Ba13In14OSe12 in Cm, #8, (010) surface plane | DFT-r2SCAN (remark: on the Ba2Se side of (010), next to Ba and O) | barrier to splitting gaseous H2 in r2SCAN 0.09 eV | barrier to splitting adsorbed H2 in r2SCAN 0.19 eV | transition-state energy for splitting H2 in r2SCAN 0.09 eV | energy of H2's fragments side by side in r2SCAN -0.21 eV
LaMg3Ag2 in P6/mmm, #191, (30-31) surface plane | the study of a molecule's splitting in DFT (r²SCAN, on a path from the gas that only a learned potential relaxed) (remark: on (30−31)) | barrier to splitting gaseous H2 in r2SCAN 0 eV